r2SCAN meta-GGA gives KFeCoAs2 (P4/nmm) a cell volume V (Z = 2) of 201.1 Å³.

MACE-MPA-0 (machine-learned potential) predicts that ZrNi₂P₂ (I4/mmm) has a cell volume V of 131.0 Å³ and a number of atoms in the cell of 10.

GGA-PBEsol predicts that FeCoNi₂ (Pm) (remark: doubtful: it relaxed to a cell whose proportions differ from the given one's by over 8%) has a cell volume of 126.8 Å³, a number of atoms in the cell of 12 and a volume per atom of 10.57 Å³.

HSE06 hybrid DFT gives KAs₄O₆Br (P6/mmm) a unit-cell volume of 221.8 Å³, a number of atoms in the cell of 12 and a volume per atom of 18.49 Å³.